{"formula": "BeZnS2", "sg": "P-4m2", "xc": "DFT-PBE", "mixing enthalpy with respect to F-43m ZnS and F-43m BeS [meV/atom]": 35.45}